DFT results

When Y₅GeAs₄ (I4/m, #87) is calculated with r2SCAN, the bulk modulus K is 79 GPa.
We ran r2SCAN + spin-orbit coupling on electron transport in YBi₂O₄F (P4/mmm, #123) and found that its thermoelectric power (TEP) at 900 K with doping of 1e+18 per cubic centimetre is -489 μV K⁻¹, its thermoelectric power (TEP) at 900 K with doping of 1e+19 per cubic centimetre is -294 μV K⁻¹ and its thermoelectric power (TEP) at 900 K with doping of 1e+20 per cubic centimetre is -124 μV K⁻¹.